DFT results

Formula & Symmetry & Case & Theory & Remark & Result \\
\hline
BaRh$_2$Si$_9$ & No. 15 & - & r²SCAN + spin-orbit coupling & The undoped crystal's own electrons and holes change the coefficient by 10 μV/K or more up to 10¹⁹ per cm³ at 300 K, up to 10²⁰ at 600 K and up to 10²⁰ at 900 K, and the second set's often at heavier doping and lower temperature too. Those values hang on the gap, and on giving electrons and holes the same relaxation time. HSE06 gives these bands a gap of 0.33 eV & undoped Seebeck coefficient with scattering by density of states (300 K) 140 μV/K; undoped Seebeck coefficient with scattering by density of states (600 K) 5 μV/K; undoped Seebeck coefficient with scattering by density of states (900 K) -51 μV/K \\
C14H34CuN4O18S2 & P-1 & - & r²SCAN+rVV10 & - & quadrupole coupling size (S) 2.22 MHz; highest NQR line (S) 1.16 MHz \\
ordered SnTe$_{0.8}$S$_{0.2}$ & No. 139 & - & HSE06 & - & calculated band gap 0.00 eV \\
Tl$_3$TaSe$_4$ & No. 217 & - & r²SCAN+rVV10 and r²SCAN & - & largest longitudinal e 0.53 C/m²; size of hydrostatic d 0.0 pC/N; largest longitudinal g 328 mV m/N; largest thickness coupling k2 5.5 %; largest clamped film e31f 0.87 C/m²; largest harvesting figure 4.4 GPa \\
Ca$_2$LaAgF$_8$ & No. 139 & - & r²SCAN & - & energy above hull 38 meV/atom; cohesive energy 5.28 eV/atom; density 4.53 g/cm³ \\
CaAgAl$_4$Ge$_2$ & No. 166 & - & PET-OMat-S (machine-learned potential) & - & lowest optical phonon at the zone centre (negative if imaginary) 55.54 cm⁻¹ \\
DyMn$_2$ & No. 227 & - & r²SCAN & - & nearest neighbours (Mn–Mn) 2.76 Å; nearest neighbours (Dy–Mn) 3.24 Å \\
ErMoB₄(2 1 1) slab & Pbam, orthorhombic & Mo₂B₇-terminated, with Er₂B beneath & r²SCAN & 4f levels left out & calculated gap at face 0.00 eV \\
Rb2CuI2Cl2 & Cmce & - & r²SCAN+U+rVV10 & - & volume 32.8 Å³ per atom \\
CoPt$_4$Be & No. 123 & - & r²SCAN & - & field gradient Vzz (Co) -6.39 ×10²¹ V/m²; field gradient's asymmetry (Co) 0.00; quadrupole coupling size (Co) 64.9 MHz; highest NQR line (Co) 13.9 MHz; field gradient Vzz (Be) -0.08 ×10²¹ V/m²; field gradient's asymmetry (Be) 0.00 \\
Al$_2$Mo$_3$O$_{12}$ & No. 60 & - & r²SCAN & - & mean on site force constant (Al) 276 N/m; mean on site force constant (Mo) 1021 N/m; mean on site force constant (O) 298 N/m \\
ordered Ba$_{0.25}$Sr$_{0.75}$Te & No. 221 & - & HSE06 & - & calculated least direct gap 2.39 eV; calculated band gap with spin-orbit coupling 2.09 eV; calculated least direct gap with spin-orbit coupling 2.09 eV \\
Mn3Al2Si3O12 & Ia-3d & at 600 K & r²SCAN+U & - & frequency below which heat is carried in 100 nm grains (50%) 72 cm-1; frequency below which heat is carried in 100 nm grains (90%) 451 cm-1 \\
LaRh$_6$SiAs$_3$ & No. 187 & - & r²SCAN & - & bulk modulus 195 GPa \\
Y$_5$SiSe$_4$ & No. 87 & - & r²SCAN & metallic, and in good metals electrons carry most of the heat & bulk over shear modulus 1.66; longitudinal sound speed 5.13 km/s; transverse sound speed 2.97 km/s; mean sound speed 3.29 km/s; Debye temperature 339 K; minimum lattice thermal conductivity 0.73 W/(m K) \\
SrAl4Sb2O12 & I4/m & - & r²SCAN & - & energy above hull 1 meV/atom; cohesive energy 5.64 eV/atom; density 4.98 g/cm³; formation energy with spin-orbit coupling -2.722 eV/atom \\
Ba$_2$CuWO$_6$ & No. 12 & - & r²SCAN & - & electron effective mass 18.00 electron masses \\
IrCuIn$_2$ & No. 38 & - & r²SCAN & - & states at Fermi level with spin-orbit coupling 0.43 per eV per atom \\
ordered TiSi$_{0.5}$Ge$_{0.5}$ & No. 47 & - & PET-OMAD-S (machine-learned potential) & - & lowest optical phonon at the zone centre (negative if imaginary) 118.4 cm⁻¹ \\
Ni$_2$Cu$_3$Ag$_3$Al$_2$ & No. 6 & - & r²SCAN & - & magnetic moment 0.09 μB per atom \\
Y6Ge2Te3S & C2/m & (11-2) surface, ending in 3 Y over Ge2Te3S & r²SCAN+rVV10 & - & outer atoms move out from slab middle (Y) -0.21 Å \\
HfNb$_{15}$ & No. 221 & - & PBEsol + spin-orbit coupling & - & superconducting temperature at other mu star (0.10) 18 K; superconducting temperature at other mu star (0.16) 14 K \\
Co$_{14}$NiIr & No. 123 & - & r²SCAN & - & states at the Fermi level per eV per atom of its element (Co 3d) 0.64; states at the Fermi level per eV per atom of its element (Ni 3d) 0.86; states at the Fermi level per eV per atom of its element (Ir 5d) 0.55 \\
LuCuO3 & P212121 & (010) surface & r²SCAN+U & - & work function 6.16 eV \\
Ba$_3$CoO$_4$ & No. 15 & - & r²SCAN+U & has imaginary modes; without LO-TO splitting & highest zone-center phonon 611 cm⁻¹ \\
MgNbFeIr & No. 216 & - & r²SCAN & - & energy above hull 111 meV/atom; cohesive energy 5.23 eV/atom; density 10.05 g/cm³; formation energy with spin-orbit coupling -0.246 eV/atom \\
amorphous zinc tin oxide (Zn$_{0.55}$Sn$_{0.45}$O$_{1.45}$) & - & - & r²SCAN & a learned potential made the glass & static dielectric constant 14.452 \\
YPdP & P63/mmc & +2% biaxial strain in the (0001) plane & r²SCAN & - & lowest optical phonon at the zone centre (negative if imaginary) 44.98 cm⁻¹ \\
ordered Mg$_{0.5}$Zn$_{0.5}$La$_2$ & No. 123 & substitutional Sn impurity at the Mg site (Sn$_{\mathrm{Mg}}$), substituted fraction x = 1/4 & rev-vdW-DF2 & doubtful: it relaxed to a cell whose proportions differ from the given one's by over 8% & substitution energy -1.19 eV \\
Sr$_2$Bi$_2$O$_2$Se$_3$ & No. 12 & - & r²SCAN & - & lattice constant a 13.57 Å; lattice constant b 4.101 Å; lattice constant c 9.579 Å \\
HfAs2O7 & P21/c & Co on Hf's site & r²SCAN with HSE06 band edges & further charges may be stable & unpaired electrons (charge +1) 2; unpaired electrons (charge -1) 0.00; unpaired electrons (charge -2) 3 \\
Co$_3$B(100) surface & No. 62 & 10.2 Å thick film & GGA-PBEsol & - & work function 4.82 eV \\